DFT results

## TiO2 (space group Pnma)
LAK results
remark: doubtful: it includes the strain energy of another functional's geometry
energy relative to the anatase structure: 88.09 meV/atom